Computed values

r2SCAN with the coupling to phonons predicts that tetragonal Sc5Zr2TiN8 (I4/mmm, #139) (spin-orbit: if heavy) has an electronic heat capacity coefficient calculated with r2SCAN, after any correction for spin-orbit interaction of 10.92 mJ/(mol K²).
r2SCAN with the coupling to phonons gives orthorhombic Ti4SiN2 (Cmcm, #63) an electronic heat capacity coefficient calculated with r2SCAN, after any correction for spin-orbit interaction of 11.50 mJ/(mol K²).